orthorhombic PdS$_{2}$(001) on an orthorhombic AlInN$_{2}$(100) [wurtzite (11-20)] substrate was studied in r2SCAN+rVV10 with HSE06 band edges, where its valence offset (film less substrate) equals 0.92 eV and its conduction offset (film less substrate) equals -0.69 eV.